Simulation summary

Q: What does r²SCAN+rVV10 give for Cu2ZrCl6 (space group Cm)?
A: The heat of formation is -1.5 eV atom⁻¹.